* tetragonal Mn2Sm2BaSb4 (I-42d, No. 122): r²SCAN unit-cell volume (Z = 4) 1081 Å³